Calculated properties

compound  space group  system  theory  remark  result
BaC2O4(100) slab  P-1  Ba-terminated, with 2 O beneath  DFT-r2SCAN  -  γ_surf 0.41 J m-2
Ag13In5  Pm  -  DFT-r2SCAN  -  DOS at the Fermi level 0.24 per eV per atom
Ra2CdO2Cl2  C2/m  -  r2SCAN+rVV10  -  energy above the hull (EAH) 23 meV atom⁻¹; cohesive energy of the solid 4.27 eV per atom; mass density 6.27 g/cm^3; ΔHf (incl. SOC) -2.414 eV per atom
BaSrCuAl  R3m  -  r2SCAN+rVV10  -  modulus of rigidity 4.3 GPa; elastic modulus 11.8 GPa; Poisson's ratio 0.37; mass density 3.68 g/cm^3; K 15.3 GPa; elastic anisotropy (universal index) 3.1
CoInAs  Pmn21  -  DFT-HSE06  -  calculated band gap in the presence of spin-orbit coupling 0.00 eV
Sr2ZrO4  Pbam  strontium-site lithium (Li_Sr)  DD-RSH-CAM  -  (+1/0) charge transition level above the VBM 1.32 eV; (+1/0) charge transition level below the CBM 5.23 eV; (0/−1) charge transition level above the VBM 2.04 eV; (0/−1) charge transition level below the CBM 4.51 eV
NaNdSe2  R-3m  -  r2SCAN+rVV10  -  Bader volume averaged over Na sites 9.7 Å³; Bader volume averaged over Nd sites 19.8 Å³; Bader volume averaged over Se sites 39.0 Å³
Zr3CBi  Cmmm  -  DFT-r2SCAN  -  E_form -0.63 eV per atom
Mg3PdPt2  P4/mmm  -  DFT-r2SCAN  -  stiffness coefficient c11 220 GPa; stiffness coefficient c12 64.8 GPa; stiffness coefficient c13 104 GPa; stiffness coefficient c33 152 GPa; stiffness coefficient c44 79.8 GPa; stiffness coefficient c66 59.5 GPa
Bi2MgNiO6  P21/c  -  r2SCAN+U  -  average Bader charge of Bi 2.16 e; average Bader charge of Mg 1.75 e; average Bader charge of Ni 1.35 e; average Bader charge of O -1.24 e
NiPt8  I4/mmm  -  DFT-r2SCAN  -  mass density 20.03 g/cm^3; decomposition energy (negative if stable) -1 meV atom⁻¹; cohesive energy of the solid 5.61 eV per atom; electronic density of states at the Fermi level N(EF) 1.03 per eV per atom
YSb(100) [Fm-3m] deposited on CoGa3(001) [P42/mnm]  -  -  r2SCAN+rVV10  -  work of separation per unit area 1.82 J m-2; closest atomic contact across the interface 2.58 Å; work function difference (YSb minus CoGa3) -0.605 eV
AcTl3  Pm-3m  -  DFT-r2SCAN  -  Ac 6d projected DOS at the Fermi level (states/eV per Ac atom) 0.78; Ac 5f projected DOS at the Fermi level (states/eV per Ac atom) 0.11; Tl 6s projected DOS at the Fermi level (states/eV per Tl atom) 0.051; Tl 6p projected DOS at the Fermi level (states/eV per Tl atom) 0.40
Ba4Zr3TiO12  I4mm  (100) surface, ending in Zr3TiO8 over Ba4O4, from the bulk band edges  DFT-r2SCAN  -  surface ionization potential 5.96 eV
NiRh3  I4/mmm  -  DFT-r2SCAN  -  B0 257 GPa
amorphous Fe82P18  -  -  DFT-r2SCAN  a learned potential made the glass  ρ 7.166 g/cm^3; average atomic coordination 12.3; average bond length 2.567 Å; formation energy per atom (E_form) -0.082 eV per atom
Ag(111) on Si-ended La2SiO5(010) (X1 oxyorthosilicate structure)  -  -  r2SCAN+rVV10  this method failed a lab check: a work of adhesion's change between two substrates  interface separation energy 0.69 J m-2; Wad (capped at 2γ_metal) 0.69 J m-2; wetting angle 116 degrees
BiCuW2O8  P-1  bismuth vacancy (V_Bi)  DFT-HSE06  -  (−2/−3) charge transition level above the VBM 0.60 eV; (−2/−3) charge transition level below the CBM 1.75 eV
SrCaHfBiO6  Cm  -  SevenNet-0 (machine-learned potential)  -  mean atomic volume 14.7 Å³/atom
MgTiAu4  P4/mmm  -  DFT-r2SCAN  -  B0 131 GPa
Mo5Si3(100) [I4/mcm] deposited on ZnAl2S4(100) [Fd-3m]  -  -  r2SCAN+rVV10  -  closest atomic contact across the interface 2.37 Å
Y6OsI10(11-3) slab  P-1  terminated by 4 I (out of Y4OsI10), with Y, Y4OsI6 (out of Y4OsI10) and Y beneath  r2SCAN+rVV10  -  γ_surf 0.36 J m-2
Sr3NiRh2O9  P-3m1  -  r2SCAN+U  -  Sr 4d projected DOS at the Fermi level (states/eV per Sr atom) 0.045; Ni 3d projected DOS at the Fermi level (states/eV per Ni atom) 0.094; Rh 4d projected DOS at the Fermi level (states/eV per Rh atom) 0.97; O 2p projected DOS at the Fermi level (states/eV per O atom) 0.23
TeS  P212121  -  r2SCAN+rVV10  -  vibrational Helmholtz energy A_vib at 50 K 27 meV atom⁻¹; vibrational Helmholtz energy A_vib at 100 K 19 meV atom⁻¹; vibrational Helmholtz energy A_vib at 298 K -45 meV atom⁻¹; vibrational Helmholtz energy A_vib at 600 K -204 meV atom⁻¹; vibrational Helmholtz energy A_vib at 1000 K -473 meV atom⁻¹
MgZrN2  I41/amd  Al on Mg's site, in the growth that favours it most  r2SCAN with HSE06 band edges  -  E_f(q = +1, EF = E_VBM) -0.56 eV; E_f(q = 0, EF = E_VBM) 1.03 eV
SrH2PbO2BrCl  Cm  -  G0W0+BSE  -  binding energy of the lowest Q = 0 exciton 0.553 eV; lowest bright exciton energy 4.328 eV; refractive index at λ = 589 nm from the Bethe–Salpeter equation 2.077
Ba6Y2Ga4O15  P2/c  -  G0W0 with spin-orbit coupling  -  calculated energy band gap 5.99 eV
HfAgZn2  F-43m  -  DFT-HSE06  without LO-TO splitting  ω_max(Γ) 171 cm-1
Ba2CdAs2  Cmc21  -  HSE06, with r2SCAN's spin-orbit correction  -  calculated band gap Eg in the photovoltaic cell 1.14 eV
Pd6PtBi2  C2/m  -  DFT-r2SCAN  -  DOS at the Fermi level 0.55 per eV per atom
Ni2AgGa2  P-3m1  -  RPA@PBEsol  doubtful: it includes the strain energy of another functional's geometry  E_form -0.13 eV per atom
Tl2BaTe2  R-3m  temperature: 300  Boltzmann equation in r2SCAN+rVV10  -  direction-averaged lattice thermal conductivity κL at 300 K from dispersion-corrected r2SCAN 1.13 W/m·K; worst-direction phonon thermal conductivity kph at 300 K (Boltzmann transport, r2SCAN) 1.02 W/m·K; highest-to-lowest directional ratio of lattice thermal conductivity κl at 300 K obtained by solving the BTE with r2SCAN force constants 1.16; average phonon linewidth-to-frequency ratio at 300 K from the Boltzmann transport equation with r2SCAN 3.70 %; proportion of κL due to wave-like phonon tunnelling at 300 K (Boltzmann equation, r2SCAN) 12.00 %